Calculated properties

Sr2YbOsO6 in P21/c / r²SCAN / nearest-neighbour Os–O distance 1.96 Å / nearest-neighbour Yb–O distance 2.19 Å / nearest-neighbour Sr–O distance 2.53 Å
Cr-Pd-Pt compound Cr2Pd3Pt3 in Pmmm, No. 47 / r²SCAN / mean atoms-in-molecules (AIM) basin volume for Cr 10.0 Å³ / mean atoms-in-molecules (AIM) basin volume for Pd 15.2 Å³ / mean atoms-in-molecules (AIM) basin volume for Pt 17.7 Å³
barium hafnium niobium oxide Ba3HfNb4O15 in P4bm, No. 100 / r²SCAN / Ba 5p orbital occupancy per atom 5.9 / occupied Ba 5p band centre relative to the VBM -10.75 eV / Hf 5d orbital occupancy per atom 1.7 / occupied Hf 5d band centre relative to the VBM -2.96 eV / Nb 4d orbital occupancy per atom 2.5 / occupied Nb 4d band centre relative to the VBM -3.83 eV
In2Ga2Al2SbN5 in C2, No. 5 / r²SCAN / cell volume per atom 15 Å³ per atom
Ti-W-Fe compound Ti6WFe5 in Immm, No. 71 / r²SCAN / Fermi-level density of states 0.73 per eV per atom
Ag6SiO4(SO4) in I41/amd, No. 141 / r²SCAN / single-axis rms displacement u_rms (Ag, 0 K) 0.044 Å / single-axis rms displacement u_rms (Si, 0 K) 0.044 Å / single-axis rms displacement u_rms (S, 0 K) 0.044 Å / single-axis rms displacement u_rms (O, 0 K) 0.063 Å
calcium cobalt palladium nitride Ca2CoPdN in P4/mmm, No. 123 / r²SCAN / ρλ product along the least favorable axis 171 ×10⁻¹⁶ Ω m²
Mg4CuSi in I422 / r2SCAN+D4 / density of states within about 0.2 eV of the Fermi energy 0.331 states/eV per atom
La-Mg-Ni compound La2MgNi9 in R3m, No. 160 / r²SCAN / density ρ 8.04 g/cm3 / decomposition energy (negative if stable) 4 meV/atom / cohesion energy 4.52 eV atom⁻¹ / density of states at the Fermi level 0.72 per eV per atom
Ti6C5F in C2/m, No. 12, neutral point defect V_{Ti} (site 1 of 2), 36-atom supercell / r²SCAN / mean radial displacement of the defect's first coordination shell (positive outward) 0.086 Å / maximum host-atom displacement 0.111 Å
hexagonal YInO3(10-10) on orthorhombic Ag2GeS3(010) / r2SCAN+rVV10 / ideal work of separation 1.09 J/m^2 / shortest interatomic distance across the interface 1.82 Å / interface dipole -1.37 eV
mercury cadmium telluride HgCd2Te3 in Cc, No. 9, (101) slab, outermost layer HgCd2Te3, subsurface HgCd2Te3, from the bulk band edges / HSE06 / surface electron affinity χ 4.6 eV
Hf-Cu compound Hf5Cu in P4/mmm, No. 123 / PBEsol / K_0 117 GPa
ScNiSn in Pnma / r²SCAN / interband ε_2 at 0.5 eV 31 / interband ε_2 at 0.75 eV 21 / interband ε_2 at 1 eV 23 / interband ε_2 at 1.25 eV 20 / interband ε_2 at 1.5 eV 14 / interband ε_2 at 2 eV 16
indium gallium zinc oxide InGaZnO4 in P2/m, No. 10, point defect V_{In}, compositionally ordered alloy / PBE0 / E(3-/2-) - E_VBM 1.84 eV
BaRhSiN in P4/nmm / r²SCAN / principal EFG component V_zz at the Ba site 2.21 ×10²¹ V/m² / EFG asymmetry parameter η at the Ba site 0.00 / absolute value of the nuclear quadrupole coupling constant of barium 12.6 MHz / max. NQR freq. (Ba) 6.29 MHz / principal EFG component V_zz at the Rh site 9.64 ×10²¹ V/m² / EFG asymmetry parameter η at the Rh site 0.00
sodium nickel oxide Na2NiO3 in Fddd, No. 70 / r2SCAN+U / energy above the ground-state hull 30 meV/atom / density ρ 4.29 g/cm3
calcium rhodium oxide CaRh2O4 in Pnma, No. 62, temp. 600 K / r²SCAN / frequency at 50% cumulative lattice thermal conductivity 94 cm-1 / frequency at 90% cumulative lattice thermal conductivity 219 cm-1
BaSrMgSbAs in Cmc21, No. 36 / r2SCAN+rVV10 and r2SCAN / hole polaron coupling constant (Froehlich alpha) 1.04 / E_bind of the hole polaron 23 meV / hole-polaron mass m_pol 0.60 m_0 / average LO phonon energy 22 meV
hexagonal Os(10-10) on cubic GaSb(110) / r2SCAN+rVV10 (remark: this method failed a lab check: work of separation) / ideal work of separation 2.47 J/m^2
RhP3O9 in Cc, No. 9 / r²SCAN / mean atoms-in-molecules (AIM) basin volume for Rh 11.8 Å³ / mean atoms-in-molecules (AIM) basin volume for P 2.9 Å³ / mean atoms-in-molecules (AIM) basin volume for O 15.2 Å³
Sc-Rh-Pt-Ga compound Sc3Rh2PtGa3 in P-62m, No. 189 / r²SCAN (remark: elastically unstable) / density ρ 8.10 g/cm3
GaBr2I in P-1, No. 2 / DD-r2SCANH / theoretical direct band gap 5.513 eV
Ca-Cu-Al compound CaCu2Al in P63/mmc, No. 194, in the unit cell of BaCu2Al / r²SCAN / nearest-neighbor distance averaged over all atoms 2.655 Å / mean distance d_avg of the 14 nearest atoms from the Ca site 3.610 Å